We ran r²SCAN on Zr8O3N2 [C2/m] and found that its shear modulus is 103 GPa and its E is 260 GPa. When black dioptase (CuSiO3) is calculated with r2SCAN+U, the largest atomic magnetic moment is 0.71 μB, the saturation magnetisation μ_0M_s is 0.00 T and the energy gain of the FM state over the most stable alternative spin configuration is -14 meV per magnetic atom. When Rb2Cd3Br8 [C2/m] is calculated with HSE06, the theoretical bandgap is 4.14 eV. When mobile holes (h⁺) in Li2TaO3 [C2/m] is calculated with r2SCAN + SOC (remark: The undoped crystal's own electrons and holes change the coefficient by 10 μV/K or more up to 10¹⁸ per cm³ at 600 K and up to 10¹⁹ at 900 K, and the second set's often at heavier doping and lower temperature too. Those values hang on the gap, and on giving electrons and holes the same relaxation time. r2SCAN usually makes a gap too narrow. HSE06 gives these bands a gap of 1.46 eV), the Seebeck coefficient at room temperature and a carrier concentration of 1e+18 cm⁻³ is 602 μV K⁻¹, the Seebeck coefficient at room temperature and a carrier concentration of 1e+19 cm⁻³ is 405 μV K⁻¹, the Seebeck coefficient at room temperature and a carrier concentration of 1e+20 cm⁻³ is 215 μV K⁻¹ and the Seebeck coefficient at room temperature and a carrier concentration of 1e+21 cm⁻³ is 76 μV K⁻¹. When TaCoB3 [Cmcm] is calculated with r²SCAN, the worst-axis resistivity scaling figure of merit ρ_0 × λ is 21.3 ×10⁻¹⁶ Ω m². We ran r²SCAN on Ti3Co2Si3 [Cmcm] and found that its shear modulus is 101 GPa, its E is 253 GPa, its Poisson's ratio is 0.25, its density is 5.33 g cm⁻³, its bulk modulus under hydrostatic loading is 172 GPa and its A^U is 0.30. When Ca2Ag3GaSn4 [P-4m2] is calculated with r²SCAN, the ħω_p is 4.55 eV, the rms Fermi velocity ⟨v_F²⟩^(1/2) is 9.17 ×10⁵ m/s, the ρ_0 × λ is 22.8 ×10⁻¹⁶ Ω m², the lowest plasma frequency ω_p is 1.52 eV, the ω_p,max is 5.47 eV and the best-axis ρλ is 16.0 ×10⁻¹⁶ Ω m². We ran MS-B86bl on Mg6Pd8BiAs [P2/m] and found that its mean density of states in a window of roughly ±0.4 eV centred on E_F is 0.336 states/eV per atom. We ran optB88-vdW on CoNiHg2 [P4/mmm] and found that its theoretical bandgap is 0.00 eV. When Ca3Ga4Si2 [C2/m] (-2% uniaxial strain parallel to [100]) is calculated with PET-MAD-S 1.6 (machine-learned potential), the volume is 21.6 Å3/atom. When Sn(Bi) in CaBi2Ta2O9 [Cmc21] is calculated with r2SCAN with HSE06 band edges, the luminescence band width at room temperature for capture of a hole by the defect with charge -1 is 0.63 eV. When H(i) in Y3CuSiS7 [P63] is calculated with r2SCAN with HSE06 band edges (remark: further charges may be stable), the (-/+) transition level above the valence band is 1.47 eV and the (-/+) transition level below the conduction band is 1.28 eV. We ran r2SCAN+U on Ba2PuAmO6 [Immm] and found that its E_above_hull is 40 meV per atom and its density is 8.31 g cm⁻³. We ran r²SCAN on Sr5Nb4O15 [P-3c1] and found that its energy offset between the first and second valence bands is 0.00 eV. When TeBiCl [Cmc21] is calculated with PET-MAD-S 1.6+D3(BJ) (machine-learned potential), the volume is 32.8 Å3/atom. When the Ni3Si–Si(100) interface, with Li segregation is calculated with r²SCAN, the interfacial energy σ is 0.53 J/m².